Y2Pd3AuZn10 (Cm) by PET-MAD-S 1.6 (machine-learned potential) -> volume 17 Å³ per atom
CsCmTe4 (P4/nbm) by r2SCAN+rVV10 -> mean Bader charge (Cs) 0.77 e, mean Bader charge (Cm) 1.61 e, mean Bader charge (Te) -0.59 e
Pd4In3Ga (#123) by DFT (r2SCAN) -> formation energy -0.6 eV per atom
Cu2B2SeS3 (#5), Se vacancy by r2SCAN with HSE06 band edges -> zero phonon line (hole capture at charge -1) 1.37 eV, relaxation energy (hole capture at charge -1) 0.20 eV, mean phonon energy (hole capture at charge -1) 48 meV, lower bound on the Huang Rhys factor (hole capture at charge -1) 4.1, classical barrier to nonradiative capture (hole capture at charge -1) 1.74 eV, emission peak if radiative (hole capture at charge -1) 1.17 eV
GeS2 (I-42d), -1.2% uniaxial strain along [110] by MACE-MPA-0 (machine-learned potential) -> lowest optical phonon at the zone centre (negative if imaginary) 83.08 cm⁻¹
BaIrNiAu (R3m) by DFT (PBEsol) (remark: without LO-TO splitting) -> highest zone-center phonon 206 cm⁻¹
langasite-type La3Zn3SbSi2O14 by DFT (r2SCAN) -> volume 13 Å³ per atom
Sr2YInS5 (#36) by DFT (r2SCAN) -> electron density of states mass 0.44 m_e, effective density of conduction states at 300 K 7.2e+18 per cm³, distance to the next conduction band 0.25 eV, hole mass 1.7 m_e, hole density of states mass 1.6 m_e, effective density of valence states at 300 K 5.3e+19 per cm³
Fe3Ni12Ru (#123) by DFT (r2SCAN) -> magnetisation 1.34 T, spin polarisation at Fermi level -54 %
Rb3Hg3Cd (#12) by DFT (r2SCAN) -> formation energy -0.2 eV per atom
MnCo6As4 (#187) by DFT (r2SCAN) -> resistivity times mean free path along worst axis 24.5 ×10⁻¹⁶ Ω m², spin polarisation of current 80 %
CaMg4Ag2 (Cmmm) by DFT (r2SCAN) -> unscreened plasma energy of free electrons 6.69 eV, least unscreened plasma energy over polarisations 6.25 eV, lowest plasmon 9.36 eV, plasmonic quality −ε1/ε2 at 633 nm 2.0, sunlight absorbed by an opaque piece 15 %, daylight through a 10 nm film 37 %
K2ScCrS4 (#10) by hybrid DFT (HSE06) -> theoretical least direct gap 2.62 eV
ScPdIn2 (#63) by DFT (r2SCAN) -> interband ε2 (0.5 eV) 45, interband ε2 (0.75 eV) 34, interband ε2 (1 eV) 33, interband ε2 (1.25 eV) 30, interband ε2 (1.5 eV) 26, interband ε2 (2 eV) 16
AgMgGaSe3 (#8), Ga on the Mg site, in the growth that favours it most by r2SCAN+rVV10 with HSE06 band edges -> formation energy with Fermi level in mid gap 0.20 eV
LaI3 (#63), at 300 K by r2SCAN+rVV10 -> lattice thermal conductivity 1.4 W/(m K), isotopically pure lattice thermal conductivity 1.4 W/(m K), lattice thermal conductivity in 100 nm grains 1.1 W/(m K), lattice thermal diffusivity 1.3 mm²/s, isochoric heat capacity 1.04 MJ/(m³ K), heat capacity weighted anharmonic linewidth percent of frequency 2.4
W4Ru (#139), on the lattice of W4Ag by hybrid DFT (HSE06) -> density of states within about 0.2 eV of the Fermi level 0.771 states/eV per atom
WMnAs2 (#31) by DFT (r2SCAN) -> magnetisation 0.56 T, spin polarisation at Fermi level -4 %
MnP-type WP (Pnma) by DFT (r2SCAN) -> nearest neighbours (W–P) 2.46 Å
Ba3Sc2O5Se (#123) by DFT (r2SCAN) -> bulk over shear modulus 1.83, longitudinal sound speed 5.17 km/s, transverse sound speed 2.91 km/s, mean sound speed 3.24 km/s, Debye temperature 366 K, minimum lattice thermal conductivity 0.88 W/(m K)
LiPbAuSe2 (#13) by r2SCAN+rVV10 -> field gradient Vzz (Se) 14.9 ×10²¹ V/m², field gradient's asymmetry (Se) 0.64
AgZn2AlS4 (#121) by DFT (r2SCAN) -> band gap's slope at 300 K (by thermal expansion) -0.08 meV/K, band gap's zero point shift (by thermal expansion) -24 meV, band gap's shift at 300 K (by thermal expansion) -34 meV
Sr(HSeO3)2 (#2), holes in the valence band by r2SCAN with spin–orbit coupling -> Seebeck coefficient at 900 K (doping 1e+18 per cm³) 769 μV/K, Seebeck coefficient at 900 K (doping 1e+19 per cm³) 570 μV/K, Seebeck coefficient at 900 K (doping 1e+20 per cm³) 373 μV/K, Seebeck coefficient at 900 K (doping 1e+21 per cm³) 180 μV/K
C13H17N3O (#4) by r2SCAN+rVV10 -> distance to the next valence band 0.00 eV